Crystal & Space group & Theory & Result \\
\hline
Ag$_5$AsSe$_4$ & P1 & r²SCAN+rVV10 & nearest-neighbour bond length d(As–Se) 2.41 Å; nearest-neighbour bond length d(Ag–Se) 2.54 Å \\
LaBiO$_2$S & P2$_1$/m & DFT-r2SCAN & nearest-neighbour bond length d(Bi–O) 2.21 Å; nearest-neighbour bond length d(La–O) 2.39 Å; nearest-neighbour bond length d(La–S) 2.91 Å \\
BiIrO$_4$ (bismuth iridium oxide) & P2$_1$/c & DFT-r2SCAN & nearest-neighbour bond length d(Ir–O) 1.92 Å; nearest-neighbour bond length d(Bi–O) 2.28 Å \\
intermetallic Ti$_2$Pd$_3$In & P$\bar{3}$m1 & DFT-r2SCAN & nearest-neighbour bond length d(Ti–Pd) 2.59 Å; nearest-neighbour bond length d(Pd–In) 2.75 Å \\